LaAg₃In₂ (space group No. 12) | r2SCAN meta-GGA | colour parameter L*: 83 | color coordinate a*: 1 | CIELAB b*: 4 | CIELAB chroma: 4
Sc₂AuZn₁₆ (space group No. 160) | r2SCAN meta-GGA | colour parameter L*: 79 | color coordinate a*: 1 | CIELAB b*: -4 | CIELAB chroma: 4
Pd₅CuBi₂ (space group No. 51) | r2SCAN meta-GGA | colour parameter L*: 80 | color coordinate a*: 0.00 | CIELAB b*: 3 | CIELAB chroma: 3
Zr₃Ta (space group No. 63) | r2SCAN meta-GGA | colour parameter L*: 78 | color coordinate a*: 3 | CIELAB b*: 0.00 | CIELAB chroma: 3
Ta₃Rh₄In (space group No. 51) | r2SCAN meta-GGA | colour parameter L*: 78 | color coordinate a*: 2 | CIELAB b*: 3 | CIELAB chroma: 3
Ca₃Ru₄Ga₄ (space group No. 217) | r2SCAN meta-GGA | colour parameter L*: 78 | color coordinate a*: 3 | CIELAB b*: 15 | CIELAB chroma: 15
TiNiZn (space group P-62m) | r2SCAN meta-GGA | colour parameter L*: 81 | color coordinate a*: -2 | CIELAB b*: 2 | CIELAB chroma: 3
Y₃Ir₂Ge₄ (space group No. 12) | r2SCAN meta-GGA | colour parameter L*: 75 | color coordinate a*: -1 | CIELAB b*: 3 | CIELAB chroma: 4